DFT-PBEsol predicts that cubic WMoIrAl (F-43m) (remark: without LO-TO splitting) has a highest zone-center phonon frequency of 314 cm-1.
DFT-HSE06 predicts that Pb2CdS3 (Immm) (+1.5% biaxial strain in the (001) plane) (remark: without LO-TO splitting) has a highest zone-center phonon frequency of 232 cm-1.
N12 predicts that ZnCd2STe2 (P3m1) (remark: without LO-TO splitting) has a highest zone-center phonon frequency of 274 cm-1.
r2SCAN+rVV10 gives tetragonal lead(II) oxide (PbO) (I4/m) ([100]–[001] shear strain: +1.2%) (remark: without LO-TO splitting) a highest zone-center phonon frequency of 531 cm-1.
r2SCAN+rVV10 predicts that NaFeS2 (C2/m) (remark: has imaginary modes; without LO-TO splitting) has a highest zone-center phonon frequency of 398 cm-1.
r2SCAN+U predicts that triclinic ZnCo2SbO6 (P1) (remark: without LO-TO splitting) has a highest zone-center phonon frequency of 677 cm-1.
HISS predicts that tetragonal ZrRhAl5 (P4/mmm) (remark: without LO-TO splitting) has a highest zone-center phonon frequency of 363 cm-1.
rVV10 predicts that LaHBr2 (R3m) (remark: without LO-TO splitting) has a highest zone-center phonon frequency of 997 cm-1.
GFN1-xTB (tight binding) gives trigonal InGaAlP3 (P3m1) (remark: without LO-TO splitting) a highest zone-center phonon frequency of 379 cm-1.
DFT-PBEsol gives orthorhombic CsBrF2 (Pnnm) (biaxial ε∥ = +1%, (010) plane) (remark: without LO-TO splitting) a highest zone-center phonon frequency of 450 cm-1.
DFT-PBEsol gives ZnTiN2 (I-42d) (remark: without LO-TO splitting) a highest zone-center phonon frequency of 759 cm-1.